Compound & Space group & Functional & Remark & Result \\
\hline
Zn$_{6}$Au$_{6}$Y & P6/mmm & r2SCAN & - & convex hull distance ΔE$_{hull}$ 0.0 meV/atom; atomization energy per atom 2.99 eV atom⁻¹; Fermi-level density of states 0.24 per eV per atom; bare electronic specific heat coefficient γ 7.3 mJ/(mol K²); ρ$_{calc}$ 12.75 g cm⁻³; SOC-corrected formation energy -0.418 eV atom⁻¹ \\
Al$_{2}$Ir$_{2}$Ca$_{3}$ & Pbcm & r2SCAN & - & convex hull distance ΔE$_{hull}$ 30 meV/atom; atomization energy per atom 4.57 eV atom⁻¹; Fermi-level density of states 0.42 per eV per atom; bare electronic specific heat coefficient γ 7.00 mJ/(mol K²); ρ$_{calc}$ 5.89 g cm⁻³; SOC-corrected formation energy -0.600 eV atom⁻¹ \\
InAuPd$_{6}$ & C2/m & r2SCAN & - & convex hull distance ΔE$_{hull}$ 0.0 meV/atom; atomization energy per atom 4.09 eV atom⁻¹; Fermi-level density of states 0.63 per eV per atom; bare electronic specific heat coefficient γ 11.76 mJ/(mol K²); ρ$_{calc}$ 12.53 g cm⁻³; SOC-corrected formation energy -0.294 eV atom⁻¹ \\
SnErLi & P6$_{3}$mc & r2SCAN & 4f levels left out & convex hull distance ΔE$_{hull}$ 0.0 meV/atom; Fermi-level density of states 0.18 per eV per atom; bare electronic specific heat coefficient γ 1.26 mJ/(mol K²); ρ$_{calc}$ 7.21 g cm⁻³; SOC-corrected formation energy -0.732 eV atom⁻¹ \\
ZrTa2Co9 & R-3m & r2SCAN & - & convex hull distance ΔE$_{hull}$ 57 meV/atom; atomization energy per atom 5.44 eV atom⁻¹; Fermi-level density of states 1.16 per eV per atom; bare electronic specific heat coefficient γ 32.6 mJ/(mol K²); ρ$_{calc}$ 10.67 g cm⁻³; SOC-corrected formation energy -0.093 eV atom⁻¹ \\
Y3PSe2 & P-3m1 & r2SCAN & - & convex hull distance ΔE$_{hull}$ 19 meV/atom; atomization energy per atom 5.50 eV atom⁻¹; Fermi-level density of states 0.39 per eV per atom; bare electronic specific heat coefficient γ 5.52 mJ/(mol K²); ρ$_{calc}$ 5.34 g cm⁻³ \\
Al$_{3}$Cu$_{2}$IrHf$_{3}$ & P$\bar{6}$2m & r2SCAN & - & convex hull distance ΔE$_{hull}$ 0.0 meV/atom; atomization energy per atom 5.62 eV atom⁻¹; Fermi-level density of states 0.59 per eV per atom; bare electronic specific heat coefficient γ 12.51 mJ/(mol K²); ρ$_{calc}$ 10.5 g cm⁻³; SOC-corrected formation energy -0.643 eV atom⁻¹ \\
CuGdAs$_{2}$ & P4/nmm & r2SCAN & - & convex hull distance ΔE$_{hull}$ 0.0 meV/atom; atomization energy per atom 4.33 eV atom⁻¹; Fermi-level density of states 0.22 per eV per atom; bare electronic specific heat coefficient γ 2.04 mJ/(mol K²); ρ$_{calc}$ 8.09 g cm⁻³ \\